* Y4AgGa (P4/mmm): MACE-MPA-0 (machine-learned potential) conventional cell volume 163.2 Å³, number of atoms in the cell 6, volume per atom 27.20 Å³
* PbBi2O6 (P-31m): r2SCAN+rVV10 volume of the conventional unit cell 141.8 Å³, number of formula units Z 1, volume per atom 15.76 Å³
* AgAu3Ge (C2/c): DFT-LDA cell volume (Z = 4) 336.4 Å³
* SrY2Rh9 (R-3m): r²SCAN conventional cell volume (hexagonal axes) 626.8 Å³, number of atoms in the cell 36, volume per atom 17.41 Å³
* ordered Cs1.5Rb0.5O (R-3m): r²SCAN conventional cell volume (hexagonal axes, 36 atoms) 1213 Å³
* NaBaOsH7 (C2221): GGA-PBEsol unit cell volume (Z = 4) 492.8 Å³
* Cd3SnP2S2 (P-4): r2SCAN+rVV10 unit cell volume (Z = 10) 2010 Å³
* SmIr3B (Cm): GGA-PBEsol cell volume V (Z = 12) 907.2 Å³
* Ba5Ta4O15 (P-3m1): PET-OMat-S (machine-learned potential) volume of the unit cell (24 atoms) 356.9 Å³, volume per atom 14.87 Å³
* YZn5Ga2 (Immm): r²SCAN unit cell volume (16 atoms) 270.2 Å³, volume per atom 16.89 Å³
* strontium aluminum niobate (I4/m): GGA-PBEsol cell volume V 234.0 Å³, number of formula units Z 2, volume per atom 11.70 Å³
* TiCu2Al (P63/mmc): r2SCAN+D3(BJ)-ATM volume of the conventional unit cell 109.6 Å³, number of formula units Z 2, volume per atom 13.70 Å³
* Mg2ZnBN3 (P63/mmc): r²SCAN cell volume V (14 atoms) 169.3 Å³
* Zn2Hg2SSe3 (P3m1): LDA+SOC volume of the conventional unit cell 189.2 Å³, number of formula units Z 1
* Cu2AlBS4 (P1): GGA-PBEsol cell volume 256.3 Å³, number of atoms in the cell 16
* V4Co2O9F3 (C2): PBE+U unit cell volume 398.5 Å³, number of formula units Z 2
* Nb4Ga3 (P6/mmm): GGA-PBEsol cell volume (7 atoms) 112.5 Å³
* Cd3PbS3Te (P3m1): GGA-PBEsol conventional cell volume (8 atoms) 233.8 Å³
* silver gallium sulfide (Amm2): GGA-PBEsol unit cell volume (Z = 8) 684.0 Å³
* Li2TeS3 (P21/c): r²SCAN volume of the unit cell 495.6 Å³, number of formula units Z 4
* Ga2V4S7 (C2/m): r²SCAN cell volume 479.7 Å³, number of formula units Z 2
* Bi2Si2O7 (Fd-3m): GGA-PBEsol unit cell volume 967.1 Å³, number of atoms in the cell 88
* Y2TaNbO8 (Immm): AM05 volume of the conventional unit cell 316.1 Å³, number of formula units Z 2
* zinc-blende aluminum antimonide: GGA-PBEsol volume of the unit cell (Z = 4) 234.7 Å³, volume per atom 29.34 Å³